DFT results

| Formula | Symmetry | System | Functional | Remark | Result | experiment |
|---|---|---|---|---|---|---|
| Cs2AcBiS4 | No. 10 | - | hybrid DFT (HSE06) | - | calculated band gap 2.51 eV | - |
| CoAl2O4 spinel | - | for T = 600 K | r2SCAN+U | - | median free path (heat carriers) 29 nm; median speed (heat carriers) 4.4 km/s; median lifetime (heat carriers) 6.0 ps | - |
| Li2O | Pnma | -1.5% biaxial strain in the (100) plane | hybrid DFT (HSE06) | - | lattice constant a 5.073 Å; lattice constant b 3.039 Å; lattice constant c 5.727 Å; density 2.248 g/cm³; mean distance to the nearest neighbour 1.921 Å; shortest distance from Li to its first shell of neighbours 1.909 Å | unstrained Li2O (fluorite, Fm-3m): density = 2.01 g/cm³ (X-ray) |
| PtTe | - | film with its surfaces parallel to the (101) planes, thickness of about 14 Å, with substitution of the outermost Te by S | DFT (PBEsol) | doubtful: the gap is so narrow that the bands may be crossed or inverted | calculated smallest direct gap 0.541 eV | - |
| Re2IrNi3Ga2 | P-4m2 | on the lattice of Mn2IrNi3Ga2 | BEEF-vdW | - | density of states within about 0.2 eV of the Fermi level 1.130 states/eV per atom | - |
| KMg4P3 | R-3m | - | r2SCAN+D3(BJ) | - | hole mass (harmonic mean over directions) 0.477 m_e | - |
| ZrNbNiP | No. 11 | - | DFT (r2SCAN) | - | electrons per atom (filled shells, P 3p) 3.7; band centre from the Fermi level (filled shells, P 3p) -4.74 eV | - |
| Hf3SiO | Cmcm | at 3 GPa | DFT (PBEsol) | - | density of states within about 0.2 eV of the Fermi level 0.306 states/eV per atom | - |